DFT results

According to r2SCAN, KHf₂Pt₂BiSb₂ in P3m1, trigonal has a bulk elastic modulus of 58 GPa.
According to PBEsol, cesium rubidium osmium oxide (CsRbOsO₄) in I4̄, tetragonal has a bulk elastic modulus of 15 GPa.
At the r²SCAN+rVV10 level, AgBiSBr₂ in Cmcm, orthorhombic shows a bulk elastic modulus of 44 GPa.
According to PET-OMAD-S (machine-learned potential), Cd₃HgSSeTe₂ in Amm2, orthorhombic has a bulk elastic modulus of 46 GPa.
According to PBEsol, Al4C2SSe in I-4 has a bulk elastic modulus of 111 GPa.
At the r²SCAN+rVV10 level, Li₃Sb(OH)₆Cl₂ in R3̄m, rhombohedral shows a bulk elastic modulus of 34 GPa.
At the SG4 level, CdHgSSe in P3m1 shows a bulk elastic modulus of 55 GPa.
At the PBEsol level, Cr8IrC7 in P-6m2 shows a bulk elastic modulus of 362 GPa.